According to LDA, NbNi2Zn (P4/mmm) has a unit cell volume (4 atoms) of 48.86 Å³.
At the r²SCAN level, Sr2Zn2As3 (C2/m) shows a unit cell volume (28 atoms) of 671.7 Å³.
According to HSE, Mg2MoO5 (Cmcm) has a unit cell volume (32 atoms) of 377.7 Å³ and a volume per atom of 11.80 Å³.
According to r²SCAN, ErPtF7 (P21/c) has a unit cell volume of 490.0 Å³ and a number of atoms in the cell of 36.
According to PBE+U, KAg11V4O16 (Pbca) has a unit cell volume of 1951 Å³ and a number of formula units Z of 4.
At the rVV10 level, W3Te2S4 (P1) shows a unit cell volume of 193.9 Å³ and a number of formula units Z of 1.
According to r²SCAN, CaIrB (Cmce) has a unit cell volume (Z = 8) of 431.0 Å³.
According to PET-OMAD-S (machine-learned potential), GaP (R-3m) has a unit cell volume (hexagonal axes, 12 atoms) of 241.3 Å³.
At the r²SCAN level, LaRu2SiAs (I4mm) shows a unit cell volume (Z = 2) of 182.0 Å³.
According to GGA-PBE, Na3AgI4 (P-43m) has a unit cell volume of 345.8 Å³ and a number of atoms in the cell of 8.
According to r²SCAN, Ca2Sn (Pnma) has a unit cell volume (Z = 4) of 382.7 Å³.
At the HSEsol level, tetragonal Pt2Si shows a unit cell volume (6 atoms) of 90.17 Å³.
According to r²SCAN, CaZr5N6 (C2/m) has a unit cell volume (24 atoms) of 295.4 Å³ and a volume per atom of 12.31 Å³.
At the LDA level, NiSe (Cmcm) shows a unit cell volume (8 atoms) of 122.7 Å³.
According to r²SCAN, Sc2PtSn (P4/mmm) has a unit cell volume of 81.16 Å³ and a number of atoms in the cell of 4.
According to GGA-PBE, cubic CaTiO3 (Pm-3m) has a unit cell volume of 58.72 Å³, a number of formula units Z of 1 and a volume per atom of 11.74 Å³.
At the vdW-DF-cx level, ZnGeN2 (P-6m2) shows a unit cell volume (4 atoms) of 51.94 Å³ and a volume per atom of 12.98 Å³.
At the GGA-PBE level, Tb3Fe3Zn (Cmcm) shows a unit cell volume (28 atoms) of 543.5 Å³ and a volume per atom of 19.41 Å³.
At the r2SCAN+D3(BJ) level, C2H6Cl5TaTe (Cmc21) shows a unit cell volume of 1052 Å³ and a number of atoms in the cell of 60.
According to r²SCAN, Rh2ZnGe (Fm-3m) has a unit cell volume of 215.7 Å³ and a number of formula units Z of 4.
At the PET-OMat-S (machine-learned potential) level, HgZnS2 (P3m1) shows a unit cell volume of 468.5 Å³ and a number of atoms in the cell of 20.
According to r2SCAN+rVV10, TlCl3 (C2/m) has a unit cell volume (Z = 4) of 442.6 Å³.
At the r²SCAN level, chalcopyrite CuInSe2 shows a unit cell volume of 393.2 Å³ and a number of atoms in the cell of 16.
At the HSE06+D3 level, D022 TaAl3 shows a unit cell volume (Z = 2) of 119.9 Å³.
At the PET-OMat-S+D3(BJ) (machine-learned potential) level, In2GaAlSb4 (P-4m2) shows a unit cell volume (8 atoms) of 255.0 Å³.
At the r2SCAN+rVV10 level, Ho3Te2Se2 (C2/m) shows a unit cell volume (Z = 2) of 398.6 Å³.
At the r2SCAN+SOC level, Ag2Zn4AlSi (P-6m2) shows a unit cell volume of 132.0 Å³ and a number of formula units Z of 1.
According to r²SCAN, Na2ZnInF8 (P2/m) has a unit cell volume of 160.7 Å³ and a number of formula units Z of 1.
At the rev-vdW-DF2 level, Ge2Bi2STe4 (R3m) shows a unit cell volume (hexagonal axes) of 813.3 Å³, a number of atoms in the cell of 27 and a volume per atom of 30.12 Å³.
According to r²SCAN, RbBi2F7 (Pmmn) has a unit cell volume (20 atoms) of 360.4 Å³ and a volume per atom of 18.02 Å³.
According to LDA, In2ZrCl6 (P-3m1) has a unit cell volume (Z = 1) of 222.2 Å³.
According to GGA-PBEsol, SnGe (P-6m2) has a unit cell volume of 113.9 Å³, a number of formula units Z of 2 and a volume per atom of 28.48 Å³.